When free carriers (electrons) in ferroelectric caesium dihydrogen phosphate is calculated with HSE06 with spin–orbit coupling, the peak relaxation-time-normalized power factor at 300 K is 2.9 ×10¹⁰ W/(m K² s), the peak relaxation-time-normalized power factor at 600 K is 8.0 ×10¹⁰ W/(m K² s) and the peak relaxation-time-normalized power factor at 900 K is 14 ×10¹⁰ W/(m K² s).
We ran HSE06 with spin-orbit coupling on TaThN3 in Pnma and found that its computed band gap is 1.44 eV.
We ran DFT-r2SCAN on MgFePt6 in Fm-3m and found that its shear elastic modulus is 94 GPa and its Young's modulus E is 248 GPa.
When Zn4B6O13 in I-43m is calculated with DFT-r2SCAN, the rms vibrational amplitude of zinc along a single axis at T = 0 K is 0.040 angstrom, the rms vibrational amplitude of boron along a single axis at T = 0 K is 0.048 angstrom and the rms vibrational amplitude of oxygen along a single axis at T = 0 K is 0.049 angstrom.
We ran DFT-r2SCAN on AlFe8Nb3 in P3m1 and found that its minimum matching area on InP(001) within 2% lattice mismatch is 70 Å² and its lattice mismatch strain with the InP(001) substrate at the best simple match is 1.3 %.
When WFe2Sr3O9 in C2/m is calculated with DFT-r2SCAN, the Néel temperature is 341 K, the magnetic transition temperature (MFA) is 746 K, the Θ_CW is -674 K, the total magnon bandwidth W_mag is 146 meV, the maximum spin-wave velocity is 11 km s⁻¹ and the minimum magnon velocity v_min is 7.3 km s⁻¹. Experiment gives WFe2Sr3O9 (phase not stated) a Néel temperature of 317 K.
We ran DFT-r2SCAN on La6Al2GeS14 in P3 (at 300 K) and found that its heat-carrier mean free path (median) is 54 nm, its median speed of heat-carrying phonons is 2.5 km s⁻¹ and its median relaxation time of heat-carrying phonons is 16 ps.
When Mo3W2Nb in Cmmm is calculated with DFT-r2SCAN, the ρλ product along the least favorable axis is 10.3 ×10⁻¹⁶ Ω m².
When NaZn(OH)3·3H2O in P-1 is calculated with r2SCAN+rVV10, the Pugh ratio (K/G) is 2.73, the longitudinal wave velocity is 4.53 km s⁻¹, the transverse speed of sound is 2.24 km s⁻¹, the Debye velocity is 2.52 km s⁻¹, the Debye temperature is 370 K and the minimum lattice thermal conductivity is 1.2 W m-1 K-1.
We ran DFT-HSE06 on C5H6N2OS in P21/c and found that its computed band gap is 3.73 eV.
We ran DFT-r2SCAN on AlZrSi in Cmcm and found that its bare conduction-electron plasma energy E_p is 4.62 eV, its smallest principal Drude plasma energy ħω_p is 3.94 eV, its lowest plasmon energy is 17.45 eV, its solar energy absorption of an opaque layer is 43 %, its T_vis of a 10 nm film is 20 % and its hyperbolic spectral bandwidth Δ(ħω) is 0.00 eV.
We ran r2SCAN+U on Sc2V2O7 in C2/m and found that its Θ_CW is 706 K.